Simulation summary

| Crystal | Symmetry | Method | Result |
|---|---|---|---|
| Sn₂GePb₅ | P3m1 | DFT-PBEsol | unit-cell volume 593.7 Å³; number of formula units Z 2 |
| Mg2Cd15Al2Si6O32 | P-1 | DFT-r2SCAN | unit-cell volume (Z = 1) 742.7 Å³; volume per atom 13.03 Å³ |
| ZrMoS₂Te₂ | P3m1 | rVV10 | unit-cell volume 147.3 Å³; number of formula units Z 1; volume per atom 24.55 Å³ |
| Sc₃Ir₂Hg₃ | P-62m | DFT-HSE06 | unit-cell volume 155.0 Å³; number of atoms in the cell 8 |
| tetragonal YC₂ | I4/mmm | DFT-r2SCAN | unit-cell volume 83.57 Å³; number of formula units Z 2 |
| AgScSe₂ | Ama2 | DFT-PBEsol | unit-cell volume (Z = 8) 849.1 Å³ |
| CsTe | Pm-3m | DFT-PBE | unit-cell volume 96.90 Å³; number of atoms in the cell 2; volume per atom 48.45 Å³ |
| Ta₆Mo | I4/mmm | PET-OMat-S (machine-learned potential) | unit-cell volume (Z = 2) 249.8 Å³ |
| In₂GaAlAs₄ | P3m1 | TM | unit-cell volume (8 atoms) 201.6 Å³ |
| In2Ga2AlN5 | I-4m2 | PET-OMAD-S (machine-learned potential) | unit-cell volume 254.5 Å³; number of atoms in the cell 20; volume per atom 12.73 Å³ |
| K₂ZnSnTe₄ | I-42m | DFT-r2SCAN | unit-cell volume (Z = 2) 539.8 Å³ |
| Zr₂Au | I4/mmm | DFT-PBE | unit-cell volume (Z = 2) 127.9 Å³; volume per atom 21.32 Å³ |